Calculated properties

r²SCANh gives double perovskite BYNO a unit cell volume of 601.6 Å³, a number of atoms in the cell of 40 and a volume per atom of 15.04 Å³.
HSE06 gives MgCd2HgTe4 in Pm a unit cell volume of 279.6 Å³, a number of formula units Z of 1 and a volume per atom of 34.95 Å³.
SevenNet-l3i5 (machine-learned potential) gives ScMgAlO4 in No. 74 a unit cell volume (28 atoms) of 308.2 Å³ and a volume per atom of 11.01 Å³.
r2SCAN predicts that RuOs2Al2Ge3 in No. 118 has a unit cell volume of 474.6 Å³ and a number of atoms in the cell of 32.
PBEsol+D3 predicts that CsZnAs in C2/m has a unit cell volume of 369.9 Å³, a number of formula units Z of 4 and a volume per atom of 30.83 Å³.
r²SCAN+SOC predicts that PbZn3STe3 in No. 160 has a unit cell volume (hexagonal axes) of 711.9 Å³ and a number of formula units Z of 3.
r²SCAN+D4 predicts that uzonite (tetraarsenic pentasulfide) has a unit cell volume of 460.4 Å³ and a number of atoms in the cell of 18.
PBE gives SrCdGeTe4 in No. 111 a unit cell volume of 492.5 Å³, a number of atoms in the cell of 14 and a volume per atom of 35.18 Å³.
PBEsol gives ordered Ti3In0.5Ga0.5 in No. 187 a unit cell volume (8 atoms) of 133.0 Å³.
PBE gives tungsten phosphide (WP) in No. 194 a unit cell volume of 58.31 Å³ and a number of formula units Z of 2.
PBE predicts that ordered KCl0.5Br0.5 in No. 123 has a unit cell volume (4 atoms) of 140.5 Å³.
revPBE+D3 predicts that thallium vanadium sulfide (Tl3VS4) in No. 217 has a unit cell volume (16 atoms) of 418.1 Å³ and a volume per atom of 26.13 Å³.
r²SCAN+rVV10 gives Cs2SrU3S8 in R3m a unit cell volume (hexagonal axes) of 1487 Å³, a number of formula units Z of 3 and a volume per atom of 35.41 Å³.
PET-OMAD-S (machine-learned potential) gives AuPd2In in I4/mmm a unit cell volume of 129.9 Å³ and a number of atoms in the cell of 8.
HSE06 gives Al3Se2S2 in No. 12 a unit cell volume (14 atoms) of 264.7 Å³.
r²SCAN+rVV10 predicts that CdAsSe2Cl in No. 12 has a unit cell volume (20 atoms) of 500.0 Å³.
r2SCAN predicts that dihafnium selenide (Hf2Se) in No. 194 has a unit cell volume of 125.3 Å³ and a number of atoms in the cell of 6.
MACE-MPA-0 (machine-learned potential) predicts that Ta3TiV2Pt2 in No. 107 has a unit cell volume of 257.4 Å³, a number of formula units Z of 2 and a volume per atom of 16.09 Å³.
r2SCAN predicts that YMo4N5 in No. 123 has a unit cell volume of 237.2 Å³ and a number of atoms in the cell of 20.
r²SCAN+rVV10 predicts that Be2BP5O16 in No. 3 has a unit cell volume of 273.4 Å³, a number of formula units Z of 1 and a volume per atom of 11.39 Å³.
r²SCAN+rVV10 gives Pt2NiPdSe8 in No. 2 a unit cell volume (12 atoms) of 238.6 Å³ and a volume per atom of 19.89 Å³.
PBE+D3(BJ) gives LiMg2Hg in Fm-3m a unit cell volume of 293.7 Å³ and a number of atoms in the cell of 16.
r2SCAN gives YZr2Ru3 in No. 123 a unit cell volume of 108.4 Å³, a number of atoms in the cell of 6 and a volume per atom of 18.06 Å³.
PET-OMAD-S+D3(BJ) (machine-learned potential) gives LaY3Ge2I4 in Pm a unit cell volume (Z = 1) of 303.9 Å³.